Computed values

When PbAlI5 (I-4, No. 82) is calculated with r²SCAN+rVV10, the electron effective mass is 0.24 electron masses.